DFT results

Calculations on intermetallic La4Ag3Zn (space group P4/mmm) with rev-vdW-DF2 yield a cell volume (Z = 1) of 214.6 Å³.
Calculations on intermetallic Sc3Rh (space group Pnma) with PET-OMAD-S (machine-learned potential) yield a cell volume (Z = 4) of 330.9 Å³.
Calculations on the silver aluminum zirconium telluride AgAlZrTe4 (space group I-4) with MACE-MPA-0 (machine-learned potential) yield a cell volume (14 atoms) of 522.7 Å³ and a volume per atom of 37.33 Å³.
Calculations on NiAs-type vanadium phosphide with PBE+D3(BJ)-ATM yield a cell volume of 51.46 Å³ and a number of atoms in the cell of 4.
With HISS+SOC, we obtain for Ti3Ag3S8 (space group R-3m) a cell volume (hexagonal axes, 42 atoms) of 843.0 Å³.
Calculations on the thallium scandium bromide Tl4ScBr7 (space group C2/m) with r2SCAN+rVV10 yield a cell volume (Z = 2) of 792.7 Å³ and a volume per atom of 33.03 Å³.
With r2SCAN+U+rVV10, we obtain for the cadmium manganese iodide CdMn2I6 (space group P-31m) a cell volume (Z = 1) of 311.7 Å³.
With MACE-MPA-0 (machine-learned potential), we obtain for intermetallic HfCrFeAl (space group F-43m) a cell volume (16 atoms) of 230.4 Å³.
Calculations on antiperovskite SnSr3O (space group Pm-3m) with GGA-PBE yield a cell volume (5 atoms) of 139.0 Å³.
Calculations on intermetallic Sc4Ir3 (space group R-3m) with GGA-PBEsol yield a cell volume (hexagonal axes, Z = 3) of 381.6 Å³.
Calculations on the erbium iron boride Er5Fe2B7 (space group Cmmm) with GGA-PBE yield a cell volume (Z = 2) of 422.0 Å³.
With r2SCAN meta-GGA, we obtain for the dysprosium aluminum sulfide Dy3AlS6 (space group Cmc2_1) a cell volume of 907.6 Å³ and a number of formula units Z of 4.
Calculations on demicheleite-(Cl) (bismuth sulfochloride) (space group Pnma) with vdW-DF-C09 yield a cell volume (Z = 4) of 298.5 Å³ and a volume per atom of 24.88 Å³.
With r2SCAN meta-GGA, we obtain for YFe2O4 (space group R-3m) a cell volume (hexagonal axes, Z = 3) of 259.6 Å³ and a volume per atom of 12.36 Å³.
Calculations on intermetallic MnNi3Al2 (space group P4/mmm) with GGA-PBEsol yield a cell volume of 70.55 Å³, a number of atoms in the cell of 6 and a volume per atom of 11.76 Å³.
With r2SCAN+D4, we obtain for hexagonal boron nitride a cell volume of 35.68 Å³ and a number of atoms in the cell of 4.
With r2SCAN meta-GGA, we obtain for Pb2CdSnTe4 (space group Cmmm) a cell volume of 522.4 Å³ and a number of atoms in the cell of 16.
Calculations on Hg2Cd2TeSe3 (space group C2) with r2SCAN+rVV10 yield a cell volume of 481.6 Å³ and a number of formula units Z of 2.
Calculations on the calcium palladium carbide CaPd5C3 (space group P3) with r2SCAN meta-GGA yield a cell volume of 1015 Å³ and a number of atoms in the cell of 72.
Calculations on the lanthanum bismuth gallium oxide LaBiGa2O6 (space group R3) with SevenNet-l3i5 (machine-learned potential) yield a cell volume (hexagonal axes) of 369.9 Å³ and a number of formula units Z of 3.
With GGA-PBE, we obtain for ZrSc2GeO7 (space group Cmc2_1) a cell volume (Z = 4) of 537.5 Å³.
With r2SCAN+U, we obtain for calcium metavanadate (space group C2/m) a cell volume (Z = 2) of 255.2 Å³.
Calculations on the potassium gold iodide K2AuI (space group Fm-3m) with HSE06 hybrid DFT yield a cell volume (16 atoms) of 588.7 Å³.
Calculations on NiAs-type niobium monosulfide (space group P6_3/mmc) with HSE12 yield a cell volume (Z = 2) of 60.82 Å³.